Computed values

Formula; Symmetry; Functional; Result
PbTi3O7; P21/m; GGA-PBEsol; unit cell volume (22 atoms) 265.4 Å³
rhombohedral BaBiCaO6Sb; R3; MACE-MPA-0 (machine-learned potential); "conventional cell volume (hexagonal axes) 464.4 Å³; number of formula units Z 3"
orthorhombic B3FO4; Pca2_1; r²SCAN; "unit cell volume 264.3 Å³; number of formula units Z 4"
hexagonal BiC2Lu4Sn; P-6m2; BEEF-vdW; volume of the conventional unit cell (Z = 1) 170.2 Å³